formula	symmetry	method	b-axis electron effective mass [m0]	a-axis electron effective mass [m0]
Br4 Cl3 Cs3 Sn2	Immm, No. 71	r2SCAN+rVV10	0.072	0.97